We ran r²SCAN+rVV10 shifted to the HSE06 gap on C5H11CuN3O3 [P-1] and found that its onset of direct absorption at 1 per μm is 4.47 eV, its calculated onset above band gap is 0.02 eV, its onset of direct absorption at 10 per μm is 4.47 eV, its direct absorption at 589 nm is 0.00 per μm and its efficiency of an ideal solar cell 0.5 μm thick by direct absorption is 0.0 %.

We ran MACE-MPA-0 (machine-learned potential) on Sn<sub>6</sub>S<sub>2</sub>Se<sub>3</sub>Te [P2/m, no. 10] and found that its lowest optical phonon at the zone centre (negative if imaginary) is -47.53 cm⁻¹.

When a substitutional Nb impurity at the Co site in PdCoO<sub>2</sub> delafossite (25% Nb) is calculated with DFT (r2SCAN), the spin polarisation near the Fermi level is 39.32 %, the net spin moment of the cell is 2.251 μB and the largest spin moment on one atom is 0.359 μB.

We ran DFT (PBEsol) on Ti<sub>6</sub>Si<sub>2</sub>C [P4/mmm, no. 123] and found that its volume is 14.3 Å³/atom.